First-principles data

When tetragonal CrSb2F in #139 is calculated with r²SCAN, the abs(m_spin) on Cr (SOC) is 3.57 Bohr magnetons.
When tetragonal Rb2NaCu2F7 in #139 is calculated with HSE06, the theoretical lowest direct bandgap is 3.66 eV.
We ran HISS on monoclinic C4H10F4GeS2 in #14 (pressure: 3 GPa) and found that its theoretical energy gap is 6.60 eV.
We ran r²SCAN on CrCoSe2 in P-31m (remark: doubtful; without LO-TO splitting) and found that its top zone-centre optical mode is 235 cm^-1.
We ran r2SCAN+rVV10 on α-B6O (0001) grown on hexagonal MoS2 (0001) and found that its work per unit area to separate the interface into two free surfaces is 0.67 J/m2, its shortest interatomic distance across the interface is 2.07 Å and its interfacial dipole is -0.33 eV.
When cubic NiCuAuIn in #216 is calculated with r²SCAN, the enthalpy of formation is -0.07 eV atom⁻¹.
We ran HSE06 on Sr on Ag's site in Ag2BeSnS4 in I-4 (site 2a at 0 0 0) (remark: further charges may be stable) and found that its E(−1/+1) - E_VBM is 1.97 eV and its E_CBM - E(−1/+1) is 0.11 eV.
When monoclinic Cs2NaCu2Cl6 in #12 is calculated with r²SCAN, the mean-field ordering temperature is 49 K, the θCW is 49 K and the magnon bandwidth is 100 meV.
When orthorhombic LiHo4Ge4 in #62 is calculated with r²SCAN, the enthalpy of formation is -0.94 eV atom⁻¹.
When a random solid solution of Al4C2.25Si0.75 in #166 is calculated with r²SCAN (remark: The cell didn't keep the structure that is given, since its atoms moved up to 1.3 Å from their sites, so its values are those of a distorted form), the enthalpy of formation is 0.03 eV atom⁻¹.
When rhombohedral Pd3PtAl3Ge in #146 is calculated with r²SCAN, the modulus of the aluminum nuclear quadrupole coupling e²Qq/h is 5.48 MHz, the highest NQR transition frequency for Al is 1.58 MHz, the main component Vzz of the EFG tensor at Ge is -5.04 ×10²¹ V/m², the EFG asymmetry parameter η at the Ge site is 0.00, the modulus of the germanium nuclear quadrupole coupling e²Qq/h is 23.9 MHz and the highest NQR transition frequency for Ge is 3.98 MHz.
We ran r²SCAN on monoclinic Pd2Zn3Al2 in #12 and found that its main component Vzz of the EFG tensor at Pd is 3.20 ×10²¹ V/m², its EFG asymmetry parameter η at the Pd site is 0.82, its modulus of the palladium nuclear quadrupole coupling e²Qq/h is 51.0 MHz, its highest NQR transition frequency for Pd is 13.9 MHz, its main component Vzz of the EFG tensor at Al is -0.96 ×10²¹ V/m² and its EFG asymmetry parameter η at the Al site is 0.53.
When hexagonal Cs2Te2 in #189 is calculated with r2SCAN+rVV10, the number of 5p electrons per cesium atom in filled states is 6.0, the occupied Cs 5p band centre relative to the VBM is -8.61 eV, the number of 5s electrons per tellurium atom in filled states is 1.8, the occupied Te 5s band centre relative to the VBM is -10.10 eV, the number of 5p electrons per tellurium atom in filled states is 4.8 and the occupied Te 5p band centre relative to the VBM is -1.39 eV.
We ran N12 on monoclinic Sc2O2IBr in #12 and found that its average ε∞ is 4.624 and its long-wavelength index of refraction (isotropic average) is 2.150.
When PdCr3Te8 in R-3m is calculated with r2SCAN+rVV10, the modulus of the chromium nuclear quadrupole coupling e²Qq/h is 1.64 MHz and the highest NQR transition frequency for Cr is 0.830 MHz.
We ran r2SCAN shifted to the HSE06 gap on Cs2AcIO6 in R-3m and found that its threshold energy for direct absorption of 1 per micrometer is 4.73 eV, its theoretical E_onset − Eg is 0.68 eV, its threshold energy for direct absorption of 10 per micrometer is 5.10 eV, its linear absorption coefficient (direct transitions, 589 nm) is 0.00 per μm and its ideal PCE at 0.5 μm absorber thickness (direct transitions only) is 0.0 %.
We ran r2SCAN+rVV10 on Al (111) bonded to MgF2 (101) and found that its interfacial distance is 2.24 Å.
When C_O–Sn_Hf in baddeleyite-type HfO2 is calculated with HSE06, the metastable E(+4/+5) - E_VBM is 0.84 eV, the metastable E_CBM - E(+4/+5) is 4.84 eV, the metastable E(+3/+4) - E_VBM is 2.80 eV, the metastable E_CBM - E(+3/+4) is 2.88 eV, the metastable E(+2/+3) - E_VBM is 2.14 eV and the metastable E_CBM - E(+2/+3) is 3.55 eV.
We ran r2SCAN+U on trigonal NiHfTeO6 in #163 and found that its maximum local spin magnetic moment μ_spin within a sphere is 1.76 Bohr magnetons, its average spin splitting in the highest 1 eV of occupied states is 0.018 eV, its mean spin splitting ⟨ΔEs⟩ of the empty bands (lowest 1 eV) is 0.020 eV and its energy change from the most favourable altermagnetic order to the most favourable competing order is 1.1 meV per magnetic atom.
We ran r²SCAN on orthorhombic Ho2S3 in #62 (absolute temperature 300 K) and found that its median free path ℓ of the phonons that carry heat is 25 nm, its median vg (heat carriers) is 2.3 km/s and its τ_median of heat-conducting phonons is 11 ps.
We ran r²SCAN on tetragonal Cr5B3 in #140 (absolute temperature 300 K) and found that its cubic force at classical thermal amplitudes (% of harmonic) is 11, its percentage of the inverse lifetime of heat-carrying phonons due to four-phonon collisions is 4 and its Wigner coherence term as a percentage of total κL is 1.
We ran r²SCAN on orthorhombic NaTa3O8 in #72 and found that its √⟨u²⟩ per Cartesian component for Na at 0 K is 0.073 Å, its √⟨u²⟩ per Cartesian component for Ta at 0 K is 0.027 Å and its √⟨u²⟩ per Cartesian component for O at 0 K is 0.054 Å.
We ran r²SCAN on ScWCr in Imma and found that its enthalpy of formation is 0.18 eV atom⁻¹.
We ran r²SCAN on Rb3AuGe4 in Pmmn and found that its ε∞ is 8.06, its ionic dielectric constant is 3.71, its refractive index is 2.84, its birefringence is 1.374, its reflectance R (hν < Eg) is 0.229 and its electronic polarisability is 44.6 Å³ per formula unit.